{"compound": "RuZn4Cd2", "space_group": "I4/mmm", "method": "PBEsol+DMFT", "γ [mJ/(mol K²)]": 8.659}
{"compound": "tetragonal Pd12CrV3", "space_group": "#123", "method": "r2SCAN", "energy above the ground-state hull [meV atom⁻¹]": 0.0, "cohesive energy of the solid [eV atom⁻¹]": 4.42, "Fermi-level density of states [per eV per atom]": 0.89, "band value of the electronic specific heat coefficient [mJ/(mol K²)]": 33.6, "calculated density [g/cc]": 10.5}
{"compound": "Cu5Sn4:Au,Pb (7 Au_Cu per 15 Cu sites, 5 Pb_Sn per 12 Sn sites)", "method": "r2SCAN", "relative volume of formation [%]": -1.57, "enthalpy of formation from the elements [eV/atom]": -0.0537, "energy relative to competing phases [eV/atom]": 0.047}
{"compound": "triclinic Ga5Zn2Ag2", "space_group": "#2", "method": "r2SCAN", "energy above the ground-state hull [meV atom⁻¹]": 89, "cohesive energy of the solid [eV atom⁻¹]": 2.48, "Fermi-level density of states [per eV per atom]": 0.26, "band value of the electronic specific heat coefficient [mJ/(mol K²)]": 5.49, "calculated density [g/cc]": 7.41}
{"compound": "hexagonal Sr4OBr6", "space_group": "#186", "method": "r2SCAN+rVV10", "constant-volume heat capacity at 50 K [J/(mol K)]": 132, "constant-volume heat capacity at 100 K [J/(mol K)]": 210, "constant-volume heat capacity at 200 K [J/(mol K)]": 252, "constant-volume heat capacity at 298 K [J/(mol K)]": 263, "constant-volume heat capacity at 600 K [J/(mol K)]": 272, "constant-volume heat capacity at 1000 K [J/(mol K)]": 273}
{"compound": "monoclinic In2Rh4Ba3", "space_group": "#12", "method": "r2SCAN", "energy above the ground-state hull [meV atom⁻¹]": 11, "cohesive energy of the solid [eV atom⁻¹]": 4.03, "Fermi-level density of states [per eV per atom]": 0.54, "band value of the electronic specific heat coefficient [mJ/(mol K²)]": 11.34, "calculated density [g/cc]": 7.45}
{"compound": "rhombohedral InZn17Mg", "space_group": "#160", "method": "r2SCAN", "energy above the ground-state hull [meV atom⁻¹]": 62, "cohesive energy of the solid [eV atom⁻¹]": 1.50, "Fermi-level density of states [per eV per atom]": 0.30, "band value of the electronic specific heat coefficient [mJ/(mol K²)]": 13.3, "calculated density [g/cc]": 6.98}
{"compound": "orthorhombic Zn2Au2Pt", "space_group": "#65", "method": "r2SCAN", "energy above the ground-state hull [meV atom⁻¹]": 22, "cohesive energy of the solid [eV atom⁻¹]": 3.43, "Fermi-level density of states [per eV per atom]": 0.21, "band value of the electronic specific heat coefficient [mJ/(mol K²)]": 2.45, "calculated density [g/cc]": 15.09, "formation energy per atom including spin-orbit coupling [eV atom⁻¹]": -0.328}
{"compound": "tetragonal ZnCu2Ni", "space_group": "#123", "method": "first-order quasi-harmonic phonons in HSE06 (with r2SCAN's k-mesh correction)", "coefficient of linear thermal expansion αL at 300 K, averaged over directions (HSE06 hybrid functional) [×10⁻⁶ K⁻¹]": 16.0, "mean linear thermal expansion coefficient from 300 to 1000 K calculated with HSE06 [×10⁻⁶ K⁻¹]": 16.7, "HSE06-calculated mean Grüneisen constant at 300 K": 1.99, "HSE06 thermal pressure coefficient at 300 K [MPa/K]": 6.56, "HSE06 bulk modulus (Reuss average) at 300 K [GPa]": 130.8, "isobaric molar heat capacity at 300 K using the HSE06 hybrid functional [J/(mol K)]": 97.6}
{"compound": "Ti3Au2In", "space_group": "P4/mmm", "method": "r2SCAN", "energy above the ground-state hull [meV atom⁻¹]": 42, "cohesive energy of the solid [eV atom⁻¹]": 4.27, "Fermi-level density of states [per eV per atom]": 0.68, "band value of the electronic specific heat coefficient [mJ/(mol K²)]": 9.60, "calculated density [g/cc]": 10.21, "formation energy per atom including spin-orbit coupling [eV atom⁻¹]": -0.411}
{"compound": "tetragonal PtRhRuNi", "space_group": "#119", "method": "r2SCAN", "energy above the ground-state hull [meV atom⁻¹]": 72, "cohesive energy of the solid [eV atom⁻¹]": 5.52, "Fermi-level density of states [per eV per atom]": 0.95, "band value of the electronic specific heat coefficient [mJ/(mol K²)]": 8.96, "calculated density [g/cc]": 14.31, "formation energy per atom including spin-orbit coupling [eV atom⁻¹]": 0.001}
{"compound": "monoclinic Pb2KF5", "space_group": "#14", "system": "element: F", "method": "PET-MAD, harmonic, on a structure that the potential relaxed and DFT didn't", "ω_upper/ω_lower of the lowest phonon gap (MLIP, 1 if none)": 1, "ZPE (MLIP) [meV atom⁻¹]": 28.0, "S_vib (298 K, MLIP) [J/(mol K)]": 304.0, "MLIP-predicted mean fluorine phonon frequency [cm⁻¹]": 186, "MLIP-predicted mean force constant ⟨k⟩ of F atoms [N/m]": 45}
{"compound": "hexagonal PbAl5Ba5", "space_group": "#187", "method": "r2SCAN", "energy above the ground-state hull [meV atom⁻¹]": 0.0, "cohesive energy of the solid [eV atom⁻¹]": 3.25, "Fermi-level density of states [per eV per atom]": 0.33, "band value of the electronic specific heat coefficient [mJ/(mol K²)]": 8.5, "calculated density [g/cc]": 4.74, "formation energy per atom including spin-orbit coupling [eV atom⁻¹]": -0.443}
{"compound": "tetragonal Zn3Rh4Mo", "space_group": "#123", "method": "r2SCAN", "energy above the ground-state hull [meV atom⁻¹]": 16, "cohesive energy of the solid [eV atom⁻¹]": 4.37, "Fermi-level density of states [per eV per atom]": 0.35, "band value of the electronic specific heat coefficient [mJ/(mol K²)]": 6.64, "calculated density [g/cc]": 10.67}
{"compound": "tetragonal Cu4Ti3", "space_group": "#139", "system": "+1% uniaxial strain along [001]", "method": "PBEsol+DMFT", "γ [mJ/(mol K²)]": 16.604}
{"compound": "hexagonal Ga6Au3Ca2", "space_group": "#189", "method": "PET-MAD, by thermodynamic integration", "Tm (universal MLIP) [K]": 783, "melting enthalpy ΔHm from a foundation-model potential [kJ/mol]": 123, "volume change on melting (universal potential) [%]": 1.4}